| Crystal | Symmetry | Functional | Remark | Result |
|---|---|---|---|---|
| trigonal BaW₂O₆ | P3̄1m | PET-OMAD-S (machine-learned potential) | - | unit cell volume (Z = 1) 136.5 Å³ |
| monoclinic Pb₂VO₂(SeO₃)₂Cl | P2₁ | rVV10 | - | unit cell volume 449.7 Å³; number of atoms in the cell 28 |
| tetragonal ZrRh₅In₂ | I4/mmm | DFT (r2SCAN) | - | unit cell volume 254.1 Å³; number of atoms in the cell 16 |
| tetragonal MgZrN₂ | I4₁/amd | BEEF-vdW | - | unit cell volume 185.7 Å³; number of atoms in the cell 16 |
| Ba8Y4CuW3O24 | I4/mmm | r2SCAN+U | - | unit cell volume (Z = 2) 1198 Å³ |
| ThPaC2 | I41/amd | DFT (r2SCAN) | - | unit cell volume 286.1 Å³; number of formula units Z 4 |
| WO3 | P-421m | DFT (r2SCAN) | - | unit cell volume (16 atoms) 223.1 Å³ |
| tetragonal CaIr₂Ga₂ | P4/nmm | DFT (r2SCAN) | - | unit cell volume (10 atoms) 181.7 Å³ |
| tetragonal ScPbO₂Cl | I4mm | hybrid DFT (HSE06) | - | unit cell volume 181.7 Å³; number of atoms in the cell 10; volume per atom 18.17 Å³ |
| cubic Zn₄Te₃Se | P4̄3m | DFT-PBEsol | - | unit cell volume 211.8 Å³; number of formula units Z 1 |
| monoclinic Tl₄MnI₇ | P2₁/m | r2SCAN+U+rVV10 | - | unit cell volume (Z = 2) 994.8 Å³; volume per atom 41.45 Å³ |
| cubic Ba₂NbSnO₆ | Fm3̄m | hybrid DFT (HSE06) | - | unit cell volume 593.1 Å³; number of atoms in the cell 40; volume per atom 14.83 Å³ |
| orthorhombic CoAg₃ | Pmm2 | PET-OMat-S (machine-learned potential) | - | unit cell volume (4 atoms) 65.00 Å³ |
| monoclinic CsAuO₂ | C2/m | r2SCAN+rVV10 | doubtful: it relaxed to a cell whose proportions differ from the given one's by over 8% | unit cell volume 159.9 Å³; number of atoms in the cell 8; volume per atom 19.98 Å³ |
| PbCd3Te4 | R3m | optB88-vdW | - | unit cell volume (hexagonal axes) 946.1 Å³; number of formula units Z 3 |
| hexagonal Pt₂B | P6₃/mmc | PBE+D3 | - | unit cell volume (Z = 2) 75.54 Å³ |
| Rb3Ta2NbO9 | P-3m1 | DFT-PBE | - | unit cell volume 202.2 Å³; number of atoms in the cell 15 |
| fluorite titanium dioxide | Fm3̄m | DFT (LDA) | - | unit cell volume 106.5 Å³; number of formula units Z 4 |
| Rb2PdN2O4Cl2 | Cmce | DFT-PBEsol | - | unit cell volume 883.5 Å³; number of atoms in the cell 44; volume per atom 20.08 Å³ |
| PbBi | P63/mmc | DFT (r2SCAN) | - | unit cell volume (4 atoms) 136.6 Å³ |
| orthorhombic RhNiTi₂Al₄ | Imm2 | DFT-PBEsol | - | unit cell volume (Z = 4) 454.3 Å³ |
| cubic cesium hydride | Pm3̄m | DFT-PBE | - | unit cell volume 56.45 Å³; number of formula units Z 1; volume per atom 28.23 Å³ |
| trigonal HfNbCSb | P3̄m1 | SOGGA | - | unit cell volume (8 atoms) 128.3 Å³ |
| trigonal BeMgO₂ | P3m1 | SevenNet-0 (machine-learned potential) | - | unit cell volume (Z = 3) 115.2 Å³ |